VMg3O4 in R-3m was studied in r²SCAN+U, where its total magnetic moment per formula unit equals 0.00 Bohr magnetons.